First-principles data

Within MACE-MPA-0 (machine-learned potential), Ti6FeCo [C2/m] is found to have an E_mix (ref. Ti3Fe and Ti3Co, both Immm) of 5.025 meV/atom.

HfNi15Al4 [P4/mmm] was studied in r2SCAN meta-GGA, where its main component V_zz of the EFG tensor at Hf equals 1.25 ×10²¹ V/m², its quadrupole asymmetry parameter for hafnium equals 0.00, its absolute value of the nuclear quadrupole coupling constant of hafnium equals 102 MHz and its Hf NQR frequency ν_NQR (highest line) equals 21.8 MHz.

Within r2SCAN+rVV10, La2GaTe [P4/mmm] is found to have an average interband ε₂ between 800 and 2500 nm of 21.

Within WC, the (100) surface of Ga6Sn [P4/nbm] (8.6 Å film) is found to have a work function of 4.09 eV.